At the r²SCAN + spin-orbit coupling level, Rh2CoGa (space group Fm-3m) shows a m$_{orb}$(Rh) for M ∥ a of 0.019 Bohr magnetons and a m$_{orb}$(Co) for M ∥ a of 0.112 Bohr magnetons. According to r²SCAN + spin-orbit coupling, BaCoAgP (space group P4/nmm, #129) has an orbital moment μ$_L$ of Co for spins parallel to the c axis of 0.009 Bohr magnetons. At the r²SCAN + spin-orbit coupling level, CaFeSn$_3$ (space group I4mm, #107) shows an orbital moment μ$_L$ of Ca for spins parallel to the c axis of -0.002 Bohr magnetons and a m$_{orb}$(Ca) for M ∥ a of -0.002 Bohr magnetons. According to r²SCAN + spin-orbit coupling, La$_2$NiN$_3$ (space group Immm, #71) has an orbital moment μ$_L$ of Ni for spins parallel to the c axis of 0.025 Bohr magnetons. According to r²SCAN + spin-orbit coupling, Cr$_3$GaC (space group Pm$\bar{3}$m, #221) has a m$_{orb}$(Cr) for M ∥ a of -0.006 Bohr magnetons. According to r²SCAN + spin-orbit coupling, Fe$_5$CoGa$_2$ (space group Pbam, #55) has a m$_{orb}$(Co) for M ∥ a of 0.071 Bohr magnetons and a μ$_{orb}$ of Co (spins ∥ b) of 0.070 Bohr magnetons. According to r²SCAN + spin-orbit coupling, Hf2CoRh (space group P4/mmm) has an orbital moment μ$_L$ of Hf for spins parallel to the c axis of -0.007 Bohr magnetons, an orbital moment μ$_L$ of Co for spins parallel to the c axis of 0.069 Bohr magnetons, a m$_{orb}$(Hf) for M ∥ a of -0.004 Bohr magnetons and a m$_{orb}$(Co) for M ∥ a of 0.073 Bohr magnetons. At the r²SCAN + spin-orbit coupling level, Sr3Mn2NbO9 (space group P-3m1) shows an orbital moment per Mn atom for M ∥ [0.50 1 0.52] of -0.022 Bohr magnetons.